[r²SCAN+rVV10] MgICl (space group P21/m): E_hull = 30 meV per atom, atomization energy per atom = 3.22 eV/atom, density ρ = 3.51 g/cc, spin-orbit-corrected formation energy per atom = -1.686 eV/atom
[r2SCAN] RhAu4Zn5 (space group P4/mmm): mean imaginary part of the interband dielectric function from 800 to 2500 nm = 45